Calculated properties

Al7 Ca3 Li2 in R-3m, #166 by DFT-PBEsol → volume of the conventional unit cell (hexagonal axes, Z = 3) 717.1 Å³, volume per atom 19.92 Å³
Bi4 Sc5 Te1 in I4/m, #87 by PET-MAD-S 1.6 (machine-learned potential) → volume of the conventional unit cell (20 atoms) 539.5 Å³